Ta4Ru5Al (P4/mmm); DFT (r2SCAN); saturation magnetic polarisation Js: 0.052 T; Fermi-level spin polarization: -20 %
ordered Mg0.5Zn0.5Se (Pmn21); DFT (PBEsol); CBM effective mass: 0.12 m0
Zr3S4Te2 (P3m1), ε_biax = -3% in the (0001) plane; rVV10; frequency of the lowest Γ-point optical mode (negative values denote imaginary frequencies): 20.70 1/cm
CaY2Cu9 (R-3m); DFT (r2SCAN); ε″ (interband, 3 eV): 7.9; ε″ (interband, 5 eV): 5.7
IrSi/CdS(10-10) interface; DFT (r2SCAN); energy per unit interface area: 1.67 J/m2
DyPSe4 (P-1), (011) surface plane; DFT (r2SCAN); surface energy per unit area: 0.10 J/m2
Tl2H4AsPO8 (C2), on the lattice of Cs2H4AsPO8; mBJ; computed band gap: 6.01 eV
CsRbMg3SiAs4 (P2), +3% shear, axes [010] and [100]; DFT (PBEsol) (remark: doubtful); average electronic part of the relative permittivity: 7.554; long-wavelength index of refraction (isotropic average): 2.748